Computed values

Compound; Space group; System; Theory; Remark; Result
rhombohedral LaPdCuAl; R3m; -; r2SCAN; -; "distance between the nearest copper and aluminum atoms 2.57 Å; distance between the nearest palladium and aluminum atoms 2.57 Å; distance between the nearest lanthanum and palladium atoms 2.99 Å"
rhombohedral SrCoF6; R-3; -; r2SCAN+U; -; "absolute value of eQV_zz/h at the cobalt nucleus 149 MHz; highest Co NQR frequency 31.9 MHz; electric field gradient Vzz at F 18.0 ×10²¹ V/m²; asymmetry parameter η of the F EFG tensor 0.05"
MgZr4(PO4)6; Pc; -; r2SCAN shifted to the HSE06 gap; -; "direct absorption onset at α = 1 μm⁻¹ 6.39 eV; calculated blueshift of the absorption onset from the bandgap 0.02 eV; direct absorption onset at α = 10 μm⁻¹ 6.63 eV; direct-transition absorption coefficient α(589 nm) 0.00 per μm; η_max of an ideal 0.5 μm thick solar cell (direct transitions only) 0.0 %"
tetragonal CaZnSbF; P4/nmm; free holes; r2SCAN+SOC; The undoped crystal's own electrons and holes change the coefficient by 10 μV/K or more up to 10¹⁹ per cm³ at 600 K and up to 10¹⁹ at 900 K, and the second set's often at heavier doping and lower temperature too. Those values, of which some even have their sign reversed, hang on the gap, and on giving electrons and holes the same relaxation time. r2SCAN usually makes a gap too narrow. HSE06 gives these bands a gap of 0.76 eV; "900 K Seebeck coefficient when doped to 1e+18 carriers per cubic centimeter -32 uV/K; 900 K Seebeck coefficient when doped to 1e+19 carriers per cubic centimeter 161 uV/K; 900 K Seebeck coefficient when doped to 1e+20 carriers per cubic centimeter 299 uV/K; 900 K Seebeck coefficient when doped to 1e+21 carriers per cubic centimeter 124 uV/K"
monoclinic BaAlBO4(010) slab; C2; -; r2SCAN; -; E_surf 0.78 J/m^2
orthorhombic Pb2SnTi3O9; Cmmm; -; r2SCAN; -; calculated bandgap energy 1.62 eV
tetragonal K2Cu2TiTe4; P42/mcm; -; HSE06; -; "calculated direct gap Eg^dir 1.62 eV; calculated band-gap energy (incl. SOC) 1.44 eV"
trigonal Mn3ZnCN; P-3m1; -; r2SCAN; -; "distance between the nearest manganese and carbon atoms 1.96 Å; distance between the nearest manganese and nitrogen atoms 2.03 Å; distance between the nearest manganese and zinc atoms 2.68 Å"
monoclinic Na3CuHg2Ge2S8; C2; -; HSE06; -; mixing energy relative to Na2HgGeS4 and Cu2HgGeS4 in the I-42m structure 23.34 meV/atom
Cmcm YSi(001) on P63mc CdS(10-10); -; -; r2SCAN+rVV10; -; "shortest nearest-neighbor distance across the interface 2.34 Å; interfacial dipole energy -1.30 eV"
monoclinic MgCd2STe2; Cm; -; B3LYP; -; calculated bandgap energy 2.20 eV
tetragonal Cs2CaMgP2; P-4m2; -; r2SCAN+rVV10; -; E_form -0.89 eV per atom
orthorhombic Y2Te2S; Fddd; -; r2SCAN+rVV10; -; mean atomic volume 31.1 Å3/atom
tetragonal Tl2HgGeSe4; I-42m; -; r2SCAN+rVV10; -; CBM effective mass 0.27 m0
tetragonal Sr2CoFeO6; I4/mmm; -; r2SCAN+U; -; "unscreened Drude plasma energy 2.22 eV; lowest of the three principal unscreened plasma energies 2.04 eV; lowest plasmon energy 4.04 eV; photon-energy span of the clear window above the plasmon 0.00 eV; solar absorptivity of the opaque material 60 %; visible transmittance T_vis at a film thickness of 10 nm 44 %"
rhombohedral CsTl2InCl6; R-3; -; r2SCAN+rVV10; -; "average Bader volume per Cs atom 38.5 Å^3; average Bader volume per Tl atom 35.2 Å^3; average Bader volume per In atom 13.4 Å^3; average Bader volume per Cl atom 32.7 Å^3"
tetragonal LaRuSbO; P4/nmm; -; r2SCAN; -; density of electronic states at εF 0.29 per eV per atom
NiTeO4; Imma; -; r2SCAN+U+rVV10; -; abs(m_spin) on Ni (SOC) 1.68 μ_B
CaLaNiIr; Amm2; -; r2SCAN; -; E_form -0.43 eV per atom
Rb2Cr2UO10; P-1; -; r2SCAN; -; "stiffness coefficient c24 -5.9 GPa; stiffness coefficient c25 -1.4 GPa; stiffness coefficient c26 -6.6 GPa; stiffness coefficient c34 -8.4 GPa; stiffness coefficient c35 -7.3 GPa; stiffness coefficient c36 -1.8 GPa"
orthorhombic potassium difluorophosphate (KPO2F2); Pnma; -; r2SCAN; -; "shear modulus 7 GPa; Young's modulus 18 GPa"
tetragonal BeCu2; I4/mmm; -; PET-OMat-S (machine-learned potential); -; "VRH shear modulus G 57.40 GPa; E_Hill 152.0 GPa; C11 182.0 GPa; C12 119.0 GPa; C13 129.6 GPa; C33 173.4 GPa"
tetragonal Rh8Pd; I4/mmm; -; r2SCAN; -; "hyperbolic window width 0.00 eV; average interband ε₂ between 800 and 2500 nm 76"
orthorhombic Cr3Fe5; Cmmm; -2% biaxial strain in the (001) plane; PBEsol; doubtful; mean atomic volume 10.3 Å3/atom